{"formula": "Pt7Rh", "sg": "No. 225", "xc": "PBEsol+DMFT", "electronic heat capacity coefficient [mJ/(mol K²)]": 40.472}
{"formula": "HfSc2Se4", "sg": "No. 65", "xc": "r2SCAN", "distance to the convex hull [meV per atom]": 20, "cohesive energy [eV per atom]": 5.27, "DOS at the Fermi level [per eV per atom]": 0.47, "γ_bare [mJ/(mol K²)]": 7.70, "calculated density [g/cm^3]": 6.16, "formation energy with SOC [eV per atom]": -1.765}